[r²SCAN with the coupling to phonons] Ca3Tl4 (space group R-3): linear specific heat coefficient at the r2SCAN level = 12.65 mJ/(mol K²)
[r²SCAN with the coupling to phonons] orthorhombic PrRe2Si2 (space group Imma): linear specific heat coefficient at the r2SCAN level = 4.33 mJ/(mol K²)